Simulation summary

r²SCAN predicts that Sc2Ir5SiB2 (space group P4/mbm, tetragonal) has a unit cell volume of 262.4 Å³, a number of atoms in the cell of 20 and a volume per atom of 13.12 Å³.
rVV10 gives cubic BaZrO3 a unit cell volume of 76.30 Å³ and a number of formula units Z of 1.
LDA gives CaPdSiN (space group P4/nmm, tetragonal) a unit cell volume (Z = 2) of 121.0 Å³.
PBE predicts that BaAlSnBi (space group I4/mmm, tetragonal) has a unit cell volume of 517.6 Å³ and a number of atoms in the cell of 16.